Computed values

NiSc6Br10 (#2) by r2SCAN+rVV10 → electron density-of-states effective mass 2.5 m₀, conduction band effective density of states Nc at 300 K 1e+20 per cm³, energy offset of the second conduction band from the first 0.00 eV, hole eff. mass 2.4 m₀, effective hole mass for density of states calculations 3.4 m₀, VB effective density of states at 300 K 1.6e+20 per cm³
Li3Sm2DyS6 (#12) by DFT (r2SCAN) → electron density-of-states effective mass 1.2 m₀, conduction band effective density of states Nc at 300 K 3.2e+19 per cm³, energy offset of the second conduction band from the first 0.60 eV, hole eff. mass 0.97 m₀, effective hole mass for density of states calculations 2.5 m₀, VB effective density of states at 300 K 9.8e+19 per cm³
KTl2UBr6 (R3) by r2SCAN+U → electron density-of-states effective mass 3.9 m₀, conduction band effective density of states Nc at 300 K 1.9e+20 per cm³, energy separation to the next conduction band of the same spin 0.05 eV, E_CBM(opposite spin) − E_CBM 0.12 eV, effective hole mass for density of states calculations 19 m₀, VB effective density of states at 300 K 2e+21 per cm³
RbZnBr3 (#36) by r2SCAN+rVV10 → electron density-of-states effective mass 0.35 m₀, conduction band effective density of states Nc at 300 K 5.2e+18 per cm³, energy offset of the second conduction band from the first 0.75 eV, hole eff. mass 2.1 m₀, effective hole mass for density of states calculations 3.8 m₀, VB effective density of states at 300 K 1.9e+20 per cm³
Ca8AuBi5 (I-4) by r2SCAN+rVV10 → electron density-of-states effective mass 5.3 m₀, conduction band effective density of states Nc at 300 K 3e+20 per cm³, energy offset of the second conduction band from the first 0.16 eV, hole eff. mass 0.78 m₀, effective hole mass for density of states calculations 1.8 m₀, VB effective density of states at 300 K 6.1e+19 per cm³
Ag3ZnF6 (#14) by DFT (r2SCAN) → electron density-of-states effective mass 17 m₀, conduction band effective density of states Nc at 300 K 1.7e+21 per cm³, energy separation to the next conduction band of the same spin 0.00 eV, hole eff. mass 35 m₀, effective hole mass for density of states calculations 22 m₀, VB effective density of states at 300 K 2.5e+21 per cm³
barium germanate (#15) by DFT (r2SCAN) → electron density-of-states effective mass 0.44 m₀, conduction band effective density of states Nc at 300 K 7.3e+18 per cm³, energy offset of the second conduction band from the first 0.65 eV, hole eff. mass 3.3 m₀, effective hole mass for density of states calculations 4.4 m₀, VB effective density of states at 300 K 2.3e+20 per cm³
CaBi2(O2)(PO4)2 (#43) by DFT (r2SCAN) → electron density-of-states effective mass 1.1 m₀, conduction band effective density of states Nc at 300 K 2.9e+19 per cm³, energy offset of the second conduction band from the first 0.65 eV, hole eff. mass 1.2 m₀, effective hole mass for density of states calculations 1.2 m₀, VB effective density of states at 300 K 3.3e+19 per cm³
Mg2InAlF8 (#12) by DFT (r2SCAN) → electron density-of-states effective mass 1.7 m₀, conduction band effective density of states Nc at 300 K 5.5e+19 per cm³, energy offset of the second conduction band from the first 1.09 eV, hole eff. mass 1.9 m₀, effective hole mass for density of states calculations 3.8 m₀, VB effective density of states at 300 K 1.9e+20 per cm³
K2Ni2ZrS4 (P-1) by DFT (r2SCAN) → electron density-of-states effective mass 0.74 m₀, conduction band effective density of states Nc at 300 K 1.6e+19 per cm³, energy separation to the next conduction band of the same spin 0.18 eV, hole eff. mass 0.79 m₀, effective hole mass for density of states calculations 2.4 m₀, VB effective density of states at 300 K 9.5e+19 per cm³
Li3AgO3 (#136) by DFT (r2SCAN) → electron density-of-states effective mass 2.6 m₀, conduction band effective density of states Nc at 300 K 1e+20 per cm³, energy offset of the second conduction band from the first 0.00 eV, hole eff. mass 2.3 m₀, effective hole mass for density of states calculations 3.7 m₀, VB effective density of states at 300 K 1.8e+20 per cm³
Ca2ZrSe4 (Pbam) by r2SCAN+rVV10 → electron density-of-states effective mass 1.3 m₀, conduction band effective density of states Nc at 300 K 3.6e+19 per cm³, energy offset of the second conduction band from the first 0.00 eV, hole eff. mass 0.81 m₀, effective hole mass for density of states calculations 0.83 m₀, VB effective density of states at 300 K 1.9e+19 per cm³
As2Te2S (#166) by r2SCAN+rVV10 → electron density-of-states effective mass 0.16 m₀, conduction band effective density of states Nc at 300 K 1.6e+18 per cm³, energy offset of the second conduction band from the first 0.25 eV, hole eff. mass 0.37 m₀, effective hole mass for density of states calculations 1.7 m₀, VB effective density of states at 300 K 5.7e+19 per cm³
Pb4SeCl6 (#8) by r2SCAN+rVV10 → electron density-of-states effective mass 0.49 m₀, conduction band effective density of states Nc at 300 K 8.6e+18 per cm³, energy offset of the second conduction band from the first 0.66 eV, hole eff. mass 2.8 m₀, effective hole mass for density of states calculations 6.0 m₀, VB effective density of states at 300 K 3.7e+20 per cm³
CaMgO2 (Pnma) by DFT (r2SCAN) → electron density-of-states effective mass 0.45 m₀, conduction band effective density of states Nc at 300 K 7.6e+18 per cm³, energy offset of the second conduction band from the first 0.17 eV, hole eff. mass 1.4 m₀, effective hole mass for density of states calculations 4.0 m₀, VB effective density of states at 300 K 2e+20 per cm³
LiSrRuF6 (#149) by DFT (r2SCAN) → electron density-of-states effective mass 17 m₀, conduction band effective density of states Nc at 300 K 1.8e+21 per cm³, energy separation to the next conduction band of the same spin 1.81 eV, E_CBM(opposite spin) − E_CBM 1.56 eV, effective hole mass for density of states calculations 28 m₀, VB effective density of states at 300 K 3.6e+21 per cm³